| crystal | symmetry | theory | remark | result |
|---|---|---|---|---|
| CoSc6Te2 | P-62m, No. 189 | MACE-MPA-0 (machine-learned potential) | - | unit cell volume (Z = 1) 196.1 Å³ |
| HgMg | Pm-3m, No. 221 | r²SCAN | - | conventional cell volume 40.84 Å³; number of atoms in the cell 2 |
| KCuCoS2 | I-4m2 | r²SCAN | - | unit cell volume (10 atoms) 195.5 Å³ |
| MoTaC2 | P-6m2, No. 187 | GGA-PBEsol | - | volume of the unit cell (4 atoms) 42.91 Å³; volume per atom 10.73 Å³ |
| AgCsO | Cmcm, No. 63 | r²SCAN+D3(BJ) | - | unit cell volume (12 atoms) 352.6 Å³; volume per atom 29.38 Å³ |
| NaKCsSb | P-3m1, No. 164 | PET-OMat-S (machine-learned potential) | - | conventional cell volume 347.7 Å³; number of formula units Z 2; volume per atom 43.46 Å³ |
| 36H-SiC | P3m1 | r²SCAN+D3(BJ) | - | unit-cell volume (72 atoms) 736.7 Å³; volume per atom 10.23 Å³ |
| AlLi5S4 | Pnma, No. 62 | r²SCAN | - | unit cell volume (40 atoms) 711.6 Å³; volume per atom 17.79 Å³ |
| Bi3SbS6 | P21/m | r²SCAN+D4 | - | volume of the unit cell 523.0 Å³; number of atoms in the cell 20 |
| Sr2PbO4-type Mn2GeO4 | - | HSE | not the ground state | volume of the unit cell 144.5 Å³; number of formula units Z 2; volume per atom 10.32 Å³ |
| Ca2Si3GeO10 | P-1 | MACE-MPA-0+D3(BJ) (machine-learned potential) | - | unit cell volume 169.3 Å³; number of atoms in the cell 16; volume per atom 10.58 Å³ |
| Ta3Sr2N6 | C2/m, No. 12 | GGA-PBE | - | unit-cell volume 309.1 Å³; number of formula units Z 2; volume per atom 14.05 Å³ |
| Sn2TiZr | Pmn2_1, No. 31 | r²SCAN | - | unit cell volume 172.9 Å³; number of formula units Z 2 |
| PbCdTe2 | R-3m | MACE-MPA-0 (machine-learned potential) | - | unit cell volume (hexagonal axes) 382.5 Å³; number of formula units Z 3 |
| FeCoB | Ima2, No. 46 | MACE-MPA-0 (machine-learned potential) | - | volume of the unit cell (12 atoms) 105.5 Å³; volume per atom 8.792 Å³ |
| Mo5Ti | C2/m, No. 12 | PET-MAD-S 1.6 (machine-learned potential) | - | cell volume V 188.7 Å³; number of atoms in the cell 12 |